{"compound": "rhombohedral KTbSe2 (potassium terbium selenide)", "space_group": "R-3m, #166", "method": "GGA-PBE", "remark": "4f moments left out", "net magnetic moment [μB per formula unit]": 0.00}
{"compound": "hexagonal CrNb3S6 (chromium niobium sulfide)", "space_group": "P6322, #182", "method": "GGA-PBE", "net magnetic moment [μB per formula unit]": 3.02}
{"compound": "tetragonal As4Ge2MgZn", "space_group": "I-4, #82", "method": "r2SCAN+rVV10", "net magnetic moment [μB per formula unit]": 0.00}
{"compound": "tetragonal CdMg3Po4", "space_group": "I-42m, #121", "method": "r2SCAN+rVV10", "net magnetic moment [μB per formula unit]": 0.00}